{"formula": "Pb3SnLa4O4", "sg": "I4mm", "xc": "rev-vdW-DF2", "volume of the conventional unit cell (24 atoms) [Å³]": 571.1}
{"formula": "PtS2Cl2", "sg": "C2/m", "xc": "rVV10", "volume of the conventional unit cell (Z = 2) [Å³]": 213.1}
{"formula": "VTaO5", "sg": "P21/m", "xc": "PBEsol", "volume of the conventional unit cell [Å³]": 180.4, "number of formula units Z": 2}
{"formula": "Heusler PbPd2Sc", "xc": "OFR2", "volume of the conventional unit cell [Å³]": 287.5, "number of formula units Z": 4}